DFT results

compound	space group	theory	result
Ag2ZnGeS4	I-42m	HSEsol	unit cell volume (Z = 2) 334.4 Å³
TBCCO-2212	I4/mmm	r2SCAN	unit cell volume (30 atoms) 443.4 Å³
dipotassium cyanamide	C2/m	r2SCAN	unit cell volume (Z = 2) 179.2 Å³
Ag2AlBSe4	I-4	PBEsol	unit cell volume 341.1 Å³; number of formula units Z 2
CuTaMo2S6	P63/mcm	r²SCAN+rVV10	unit cell volume 337.2 Å³; number of atoms in the cell 20
Cd₄SeTe₃	P-4m2	PBE	unit cell volume 280.5 Å³; number of formula units Z 1
Be₄Te₃O	P-43m	HSE06	unit cell volume (8 atoms) 139.6 Å³
Sr₃In₂O₅Te	P4/mmm	SevenNet-l3i5 (machine-learned potential)	unit cell volume 208.0 Å³; number of formula units Z 1
C₁₂H₁₁CuIN₃O	P-1	r²SCAN+rVV10	unit cell volume 617.7 Å³; number of atoms in the cell 58
Sc₆CoGa₅	Cmmm	r2SCAN	unit cell volume (Z = 2) 437.3 Å³; volume per atom 18.22 Å³
AgCuZnSiS₄	I-4	HSEsol	unit cell volume 303.2 Å³; number of atoms in the cell 16
chalcopyrite magnesium germanium diarsenide	-	PBEsol	unit cell volume (Z = 4) 393.6 Å³; volume per atom 24.60 Å³
ZnHfN₂	I4₁/amd	LDA	unit cell volume (Z = 4) 173.2 Å³
Ti₂VPt	Ama2	HSE06	unit cell volume 238.8 Å³; number of atoms in the cell 16
CaMgPb₂	Fm-3m	PBEsol	unit cell volume 431.8 Å³; number of atoms in the cell 16
LiAgZrF₆	P-31c	r2SCAN	unit cell volume 255.8 Å³; number of atoms in the cell 18
PbHg₂Te₃	P-3m1	PBEsol	unit cell volume 173.7 Å³; number of atoms in the cell 6
Fe₂Ta₄O₁₃	C2/c	r2SCAN	unit cell volume 935.6 Å³; number of formula units Z 4
Ti₃VAl₂N₂	P3m1	r²SCAN+SOC	unit cell volume (Z = 1) 101.2 Å³
Nb₂P	Pmma	r2SCAN	unit cell volume (54 atoms) 862.4 Å³; volume per atom 15.97 Å³
Mg₂PSb₃	Cmc2₁	rev-vdW-DF2	unit cell volume 752.6 Å³; number of formula units Z 4; volume per atom 31.36 Å³
In2SbAs	P-4m2	r²SCAN+rVV10	unit cell volume 125.3 Å³; number of atoms in the cell 4
KAgHgS₂	I-4m2	r2SCAN	unit cell volume (Z = 2) 243.8 Å³; volume per atom 24.38 Å³
HfZr₂N₃	P2/m	PET-MAD-S 1.6 (machine-learned potential)	unit cell volume 143.9 Å³; number of formula units Z 2; volume per atom 11.99 Å³
TiMo2Cr	P4/mmm	MS0	unit cell volume 58.30 Å³; number of atoms in the cell 4
Mo₃ZrN₄	P-6m2	SevenNet-0 (machine-learned potential)	unit cell volume (Z = 1) 85.97 Å³; volume per atom 10.75 Å³
MgAu₃B	Pm-3m	MACE-MPA-0 (machine-learned potential)	unit cell volume (5 atoms) 83.21 Å³; volume per atom 16.64 Å³
Hf₂ZnN	P6₃/mmc	AM05	unit cell volume (8 atoms) 121.4 Å³
ZrIrGe	P-62m	r2SCAN	unit cell volume 150.1 Å³; number of formula units Z 3
Au₅CuSn₆	P-3m1	PBEsol	unit cell volume (12 atoms) 261.1 Å³
rhombohedral tetraaluminium tricarbide	R-3m	PBEsol	unit cell volume (hexagonal axes, Z = 3) 241.2 Å³; volume per atom 11.49 Å³
Ti3TaIn2C2	P3m1	r2SCAN	unit cell volume (Z = 1) 120.6 Å³